{"formula": "tetragonal BaCoS2", "sg": "P4/nmm, #129", "xc": "DFT (PBEsol)", "formation energy from the elements [eV per atom]": -1.25}
{"formula": "Y3Ga3Al", "sg": "C2/m, #12", "xc": "r2SCAN meta-GGA", "formation energy from the elements [eV per atom]": -0.72}
{"formula": "TlRhNpS3", "sg": "P2_1/m, #11", "xc": "r2SCAN+rVV10", "formation energy from the elements [eV per atom]": -1.07}
{"formula": "Ag3In2Ge", "sg": "P6/mmm, #191", "xc": "DFT (PBEsol)", "formation energy from the elements [eV per atom]": 0.13}